Within r²SCAN, Co7Rh (Fm-3m) is found to have a total DOS at the Fermi energy of 0.72 per eV per atom.